SevenNet-0 (machine-learned potential) gives MoW5C3Si3 (space group P31m) a unit cell volume (12 atoms) of 153.9 Å³.